crystal & space group & functional & result \\
\hline
MnCoAl$_2$ & P4/mmm & r²SCAN & number of 3d electrons per manganese atom in filled states 5.9; manganese 3d band centre (filled states only, Fermi level at zero) -2.23 eV; number of 3d electrons per cobalt atom in filled states 8.1; cobalt 3d band centre (filled states only, Fermi level at zero) -1.89 eV; number of 3p electrons per aluminum atom in filled states 2.4; aluminum 3p band centre (filled states only, Fermi level at zero) -4.09 eV \\
CuNi$_2$Se$_4$ & Fd$\bar{3}$m & r²SCAN & number of 3d electrons per copper atom in filled states 9.6; copper 3d band centre (filled states only, Fermi level at zero) -2.85 eV; number of 3d electrons per nickel atom in filled states 8.6; nickel 3d band centre (filled states only, Fermi level at zero) -2.78 eV; number of 4p electrons per selenium atom in filled states 4.5; selenium 4p band centre (filled states only, Fermi level at zero) -3.79 eV \\
BaAu$_3$In$_2$ & Cmcm & r²SCAN & number of 5p electrons per barium atom in filled states 6.0; barium 5p band centre (filled states only, Fermi level at zero) -14.13 eV; number of 5d electrons per gold atom in filled states 9.7; gold 5d band centre (filled states only, Fermi level at zero) -4.67 eV; number of 5s electrons per indium atom in filled states 1.3; indium 5s band centre (filled states only, Fermi level at zero) -5.83 eV \\
WCo2Pt & I-4m2 & r²SCAN & number of 5d electrons per tungsten atom in filled states 5.0; tungsten 5d band centre (filled states only, Fermi level at zero) -3.59 eV; number of 3d electrons per cobalt atom in filled states 7.8; cobalt 3d band centre (filled states only, Fermi level at zero) -2.54 eV; number of 5d electrons per platinum atom in filled states 8.8; platinum 5d band centre (filled states only, Fermi level at zero) -4.88 eV \\
PdRhTe & Pnma & r²SCAN & number of 4d electrons per palladium atom in filled states 9.3; palladium 4d band centre (filled states only, Fermi level at zero) -2.73 eV; number of 4d electrons per rhodium atom in filled states 8.4; rhodium 4d band centre (filled states only, Fermi level at zero) -2.67 eV; number of 5s electrons per tellurium atom in filled states 1.7; tellurium 5s band centre (filled states only, Fermi level at zero) -12.91 eV \\
Ba$_3$YAl$_2$O$_8$ & P2/c & r²SCAN & number of 2p electrons per oxygen atom in filled states 5.2; barycentre of the filled part of the O 2p band referenced to the valence band edge E$_v$ -1.43 eV \\
BaAuIn$_2$Al & I4mm & r²SCAN & number of 5p electrons per indium atom in filled states 2.3; indium 5p band centre (filled states only, Fermi level at zero) -2.80 eV; number of 3p electrons per aluminum atom in filled states 2.4; aluminum 3p band centre (filled states only, Fermi level at zero) -2.70 eV \\
Dy$_2$Ru$_3$Ga$_9$ & Cmcm & r²SCAN & number of 4p electrons per gallium atom in filled states 2.0; gallium 4p band centre (filled states only, Fermi level at zero) -3.60 eV \\
LaAu$_2$Sn$_2$ & I4/mmm & r²SCAN & number of 5s electrons per tin atom in filled states 1.5; tin 5s band centre (filled states only, Fermi level at zero) -7.45 eV; number of 5p electrons per tin atom in filled states 2.8; tin 5p band centre (filled states only, Fermi level at zero) -3.56 eV \\
Hf$_2$GaN & P6$_3$/mmc & r²SCAN & number of 5d electrons per hafnium atom in filled states 2.8; hafnium 5d band centre (filled states only, Fermi level at zero) -3.23 eV; number of 4s electrons per gallium atom in filled states 1.1; gallium 4s band centre (filled states only, Fermi level at zero) -6.55 eV; number of 4p electrons per gallium atom in filled states 2.2; gallium 4p band centre (filled states only, Fermi level at zero) -2.89 eV \\
VMoN2 & P63/mmc & r²SCAN & number of 3d electrons per vanadium atom in filled states 3.6; vanadium 3d band centre (filled states only, Fermi level at zero) -2.79 eV; number of 4d electrons per molybdenum atom in filled states 4.4; molybdenum 4d band centre (filled states only, Fermi level at zero) -4.86 eV; number of 2p electrons per nitrogen atom in filled states 4.1; nitrogen 2p band centre (filled states only, Fermi level at zero) -6.01 eV \\
Zr$_3$N$_2$ & Immm & r²SCAN & number of 4d electrons per zirconium atom in filled states 2.7; zirconium 4d band centre (filled states only, Fermi level at zero) -2.83 eV; number of 2p electrons per nitrogen atom in filled states 4.1; nitrogen 2p band centre (filled states only, Fermi level at zero) -5.11 eV \\
Sr$_2$Au$_4$In$_3$Sn & P$\bar{4}$m2 & r²SCAN & number of 5s electrons per tin atom in filled states 1.6; tin 5s band centre (filled states only, Fermi level at zero) -7.39 eV; number of 5p electrons per tin atom in filled states 3.0; tin 5p band centre (filled states only, Fermi level at zero) -3.06 eV \\
Ni2RhTe6 & P-31m & r²SCAN+rVV10 & number of 5p electrons per tellurium atom in filled states 4.1; tellurium 5p band centre (filled states only, Fermi level at zero) -3.52 eV \\
Cu$_{10}$ZnFe$_4$Sn$_5$S$_{20}$ & I$\bar{4}$2m & r²SCAN & number of 3d electrons per copper atom in filled states 9.7; barycentre of the filled part of the Cu 3d band referenced to the valence band edge E$_v$ -2.08 eV; number of 3d electrons per zinc atom in filled states 10; barycentre of the filled part of the Zn 3d band referenced to the valence band edge E$_v$ -7.55 eV; number of 3d electrons per iron atom in filled states 6.4; barycentre of the filled part of the Fe 3d band referenced to the valence band edge E$_v$ -3.16 eV \\
LiMnO(AsO$_4$) & P$\bar{1}$ & r²SCAN+U & number of 2p electrons per oxygen atom in filled states 5.0; barycentre of the filled part of the O 2p band referenced to the valence band edge E$_v$ -3.23 eV \\
Sc$_3$Ru$_3$Ge$_2$P & P$\bar{6}$2m & r²SCAN & number of 4p electrons per germanium atom in filled states 3.2; germanium 4p band centre (filled states only, Fermi level at zero) -3.03 eV; number of 3p electrons per phosphorus atom in filled states 3.4; phosphorus 3p band centre (filled states only, Fermi level at zero) -5.60 eV \\
SrAg$_9$Zn$_2$ & I4$_1$/amd & r²SCAN & number of 4d electrons per silver atom in filled states 9.9; silver 4d band centre (filled states only, Fermi level at zero) -4.96 eV; number of 3d electrons per zinc atom in filled states 10; zinc 3d band centre (filled states only, Fermi level at zero) -7.72 eV \\
HfNbCu$_2$Si$_4$ & P4mm & r²SCAN & number of 5d electrons per hafnium atom in filled states 3.5; hafnium 5d band centre (filled states only, Fermi level at zero) -2.79 eV; number of 4d electrons per niobium atom in filled states 4.6; niobium 4d band centre (filled states only, Fermi level at zero) -2.87 eV; number of 3d electrons per copper atom in filled states 9.7; copper 3d band centre (filled states only, Fermi level at zero) -3.89 eV \\
Ga$_7$Sn & I4/mmm & r²SCAN & number of 4s electrons per gallium atom in filled states 1.3; gallium 4s band centre (filled states only, Fermi level at zero) -5.14 eV; number of 4p electrons per gallium atom in filled states 1.8; gallium 4p band centre (filled states only, Fermi level at zero) -4.38 eV; number of 5s electrons per tin atom in filled states 1.4; tin 5s band centre (filled states only, Fermi level at zero) -6.59 eV \\
AgBiF4 & I41md & r²SCAN & number of 2p electrons per fluorine atom in filled states 5.7; barycentre of the filled part of the F 2p band referenced to the valence band edge E$_v$ -4.03 eV \\
Ba$_3$Au$_3$Sn$_8$ & C2/m & r²SCAN & number of 5p electrons per tin atom in filled states 2.9; tin 5p band centre (filled states only, Fermi level at zero) -2.72 eV \\
CuAlS2 & P-4m2 & r²SCAN & number of 3d electrons per copper atom in filled states 9.8; barycentre of the filled part of the Cu 3d band referenced to the valence band edge E$_v$ -1.72 eV; number of 3p electrons per aluminum atom in filled states 1.6; number of 3p electrons per sulfur atom in filled states 4.8; barycentre of the filled part of the S 3p band referenced to the valence band edge E$_v$ -4.39 eV \\
TaNiCu & P$\bar{6}$m2 & r²SCAN & number of 5d electrons per tantalum atom in filled states 4.2; tantalum 5d band centre (filled states only, Fermi level at zero) -2.54 eV; number of 3d electrons per nickel atom in filled states 8.8; nickel 3d band centre (filled states only, Fermi level at zero) -1.86 eV; number of 3d electrons per copper atom in filled states 9.6; copper 3d band centre (filled states only, Fermi level at zero) -3.39 eV \\